{"compound": "HfAgPtZn", "space_group": "I-4m2, no. 119", "method": "r2SCAN", "formation energy [eV/atom]": -0.51}
{"compound": "TiIrCu", "space_group": "Cmcm, no. 63", "method": "r2SCAN", "average Bader charge of Ti [e]": 1.55, "average Bader charge of Ir [e]": -1.52, "average Bader charge of Cu [e]": -0.03}
{"compound": "HfSi2(010) (Cmcm) on a Sb(0001) (R-3m) substrate", "method": "r²SCAN+rVV10", "work of separation [J/m²]": 1.29, "shortest nearest-neighbour distance across the interface [Å]": 2.61, "contact potential difference Φ(HfSi2) − Φ(Sb) [eV]": 0.14}
{"compound": "Ba3SbAs", "space_group": "P21/c", "system": "121Sb Mössbauer spectrum", "method": "r²SCAN+rVV10", "chemical isomer shift of antimony with respect to InSb [mm/s]": 1.13, "Sb quadrupole coupling constant [mm/s]": 1.51, "Vzz(Sb) [×10²¹ V/m²]": -3.44, "ηQ(Sb)": 0.64}
{"compound": "Ga2SbS4", "space_group": "P4/nnc, no. 126", "method": "r²SCAN + spin-orbit coupling", "valence-band spin splitting [meV]": 0.00, "linear-in-k valence-band spin-splitting parameter [eV Å]": 0.00, "conduction-band spin splitting [meV]": 0.00, "CB spin-splitting coefficient α [eV Å]": 0.00}
{"compound": "In7Ga3", "space_group": "P-1, no. 2", "system": "(010) facet, top layer In, then In and Ga", "method": "r2SCAN", "vacuum work function [eV]": 4.13}
{"compound": "Ta3AlC2 MAX phase", "system": "valence-band holes", "method": "r²SCAN + spin-orbit coupling", "remark": "The undoped crystal's own electrons and holes change the coefficient by 10 μV/K or more up to 10²⁰ per cm³ at 300 K, up to 10²¹ at 600 K and up to 10²¹ at 900 K, and the second set's often at heavier doping and lower temperature too. Those values, of which some even have their sign reversed, hang on the overlap, and on giving electrons and holes the same relaxation time. r2SCAN can close a real gap. HSE06 gives these bands no gap", "thermopower at room temperature for a doping level of 1e+18 cm⁻³ [μV/K]": -13, "thermopower at room temperature for a doping level of 1e+19 cm⁻³ [μV/K]": -12, "thermopower at room temperature for a doping level of 1e+20 cm⁻³ [μV/K]": 4, "thermopower at room temperature for a doping level of 1e+21 cm⁻³ [μV/K]": 41}
{"compound": "Zr2TiIr2In3", "space_group": "Amm2, no. 38", "method": "PBEsol", "remark": "doubtful", "electronic DOS in a window of about ±0.2 eV centered on the Fermi energy [states/eV per atom]": 0.368}
{"compound": "Cu2FeGaS4", "space_group": "I-42m", "method": "HSEsol", "maximum on-site magnetic moment [μ_B]": 3.73, "magnetisation μ0M [T]": 0.00, "energetic preference for ferromagnetism over the lowest-lying alternative ordering [meV per magnetic atom]": -43}
{"compound": "ScPdGa", "space_group": "P63/mmc, no. 194", "method": "r2SCAN", "abs(CQ) for Pd [MHz]": 226, "maximum palladium nuclear quadrupole resonance (NQR) frequency [MHz]": 67.7, "Vzz(Ga) [×10²¹ V/m²]": 14.7, "ηQ(Ga)": 0.00, "abs(CQ) for Ga [MHz]": 60.7, "maximum gallium nuclear quadrupole resonance (NQR) frequency [MHz]": 30.3}
{"compound": "InAs2Se6", "space_group": "C2/c, no. 15", "method": "r²SCAN+rVV10", "average Bader volume per In atom [Å3]": 20.1, "average Bader volume per As atom [Å3]": 21.3, "average Bader volume per Se atom [Å3]": 33.1}
{"compound": "Ga4P3Sb", "space_group": "P-43m, no. 215", "method": "PBEsol", "theoretical bandgap energy [eV]": 0.34}
{"compound": "Sc3AuSi3", "space_group": "Pnma, no. 62", "method": "r2SCAN", "average Bader volume per Sc atom [Å3]": 11.7, "average Bader volume per Au atom [Å3]": 25.3, "average Bader volume per Si atom [Å3]": 21.1}
{"compound": "CaLaTi2O6", "space_group": "P2", "method": "r²SCAN+U", "ΔE to next VB (same spin) [eV]": 0.00}
{"compound": "Mo2FeB2", "space_group": "P4/mbm, no. 127", "system": "+1.6% isotropic strain within the (110) plane", "method": "WC", "electronic DOS in a window of about ±0.2 eV centered on the Fermi energy [states/eV per atom]": 0.548, "spin polarisation in the vicinity of the Fermi level [%]": -30.36, "largest atomic spin magnetic moment [μ_B]": 1.730}
{"compound": "Ru5GaAl4", "space_group": "P4/mmm, no. 123", "method": "r2SCAN", "theoretical bandgap energy [eV]": 0.00}
{"compound": "KAc2I7", "space_group": "Cmmm, no. 65", "method": "r²SCAN+rVV10", "average Bader charge of K [e]": 0.93, "average Bader charge of Ac [e]": 2.05, "average Bader charge of I [e]": -0.72}
{"compound": "EuV2O6", "space_group": "C2/m, no. 12", "method": "r2SCAN", "N(EF) [per eV per atom]": 0.30}
{"compound": "antifluorite Ca2Si", "system": "T = 600 K", "method": "r2SCAN", "phonon thermal conductivity [W/(m·K)]": 4.3, "kL (no isotope scattering) [W/(m·K)]": 4.4, "lattice thermal conductivity including grain-boundary scattering (100 nm grains) [W/(m·K)]": 3.4, "lattice contribution to the thermal diffusivity [mm²/s]": 3.3, "isochoric volumetric heat capacity [MJ/(m³ K)]": 1.33, "heat-capacity-weighted anharmonic linewidth (% of frequency)": 4.6}
{"compound": "YScNb2Ge2", "space_group": "P4mm, no. 99", "method": "r2SCAN", "closest Nb–Ge contact distance [Å]": 2.77, "closest Sc–Ge contact distance [Å]": 2.89, "closest Y–Ge contact distance [Å]": 2.93}
{"compound": "TaPt", "space_group": "Pmma", "method": "PBEsol", "volume per atom [Å³ per atom]": 15.9}
{"compound": "Mg2HfPd3", "space_group": "Cmmm, no. 65", "method": "r2SCAN", "average Bader volume per Mg atom [Å3]": 5.7, "average Bader volume per Hf atom [Å3]": 13.4, "average Bader volume per Pd atom [Å3]": 25.2}
{"compound": "Ti3V2O9", "space_group": "C2/c, no. 15", "method": "r²SCAN+U", "maximum local spin magnetic moment μ_spin within a sphere [μ_B]": 1.42, "energy of the lowest competing magnetic order relative to the lowest altermagnetic order [meV per magnetic atom]": -26}
{"compound": "HfPd2Ni", "space_group": "I4/mmm", "method": "PBEsol", "remark": "doubtful: differences from other cells or methods may come from unequal k-meshes, smearings or other settings; without LO-TO splitting", "maximum zone-center phonon frequency (no LO-TO splitting) [cm⁻¹]": 209}
{"compound": "Mg2Ag4Au3", "space_group": "C2/m, no. 12", "method": "r2SCAN", "theoretical band gap including spin-orbit coupling [eV]": 0.00}
{"compound": "Sr2CaRuO6", "space_group": "I4/m, no. 87", "method": "r2SCAN", "length of lattice vector a [Å]": 5.679, "c [Å]": 8.399, "volumetric mass density [g cm⁻³]": 5.056, "mean distance to the closest neighbouring atom [Å]": 2.079, "minimum distance from Ru to its nearest neighbors [Å]": 1.897, "longest Ru–X distance (X = first-shell neighbor) [Å]": 1.948}
{"compound": "MgZnO2", "space_group": "P3m1", "method": "r2SCAN", "1D u_rms(Mg) at 298 K [Å]": 0.082, "1D u_rms(Zn) at 298 K [Å]": 0.085, "1D u_rms(O) at 298 K [Å]": 0.080}
{"compound": "Y3TaO7", "space_group": "C2221", "method": "r2SCAN", "directionally averaged linear thermal expansion coefficient αL at 200 K [10⁻⁶/K]": 3.0, "directionally averaged linear thermal expansion coefficient αL at room temperature [10⁻⁶/K]": 4.2, "directionally averaged linear thermal expansion coefficient αL at 400 K [10⁻⁶/K]": 4.8, "directionally averaged linear thermal expansion coefficient αL at 500 K [10⁻⁶/K]": 5.1, "directionally averaged linear thermal expansion coefficient αL at 700 K [10⁻⁶/K]": 5.5, "directionally averaged linear thermal expansion coefficient αL at 1000 K [10⁻⁶/K]": 5.6}
{"compound": "CuInSiS4", "space_group": "I-4", "system": "Cu vacancy, in the growth that favours it most", "method": "r²SCAN with HSE06 band edges", "remark": "further charges may be stable", "formation energy at the VBM for charge state 0 [eV]": 0.91, "formation energy at the VBM for charge state -1 [eV]": 1.34}
{"compound": "AgMgCr4Se8", "space_group": "F-43m, no. 216", "system": "T = 600 K", "method": "r2SCAN", "50% quantile of the κL-weighted phonon frequency distribution [cm⁻¹]": 32, "90% quantile of the κL-weighted phonon frequency distribution [cm⁻¹]": 86}
{"compound": "Fe7Si2O12", "space_group": "C2/c, no. 15", "method": "r²SCAN+U", "hull distance [meV atom⁻¹]": 21, "volumetric mass density [g cm⁻³]": 4.92}
{"compound": "Ge–Se–S glass (31 at.% Ge, 46 at.% Se and 23 at.% S)", "method": "r²SCAN+rVV10", "remark": "a learned potential made the glass; this method failed its lab check; its conductivities tend to be low", "kAF (T = 100 K) [W/(m·K)]": 0.128, "kAF (T = 150 K) [W/(m·K)]": 0.138, "kAF (T = 200 K) [W/(m·K)]": 0.143, "kAF (T = 250 K) [W/(m·K)]": 0.146, "kAF (T = 400 K) [W/(m·K)]": 0.149, "kAF (T = 500 K) [W/(m·K)]": 0.150}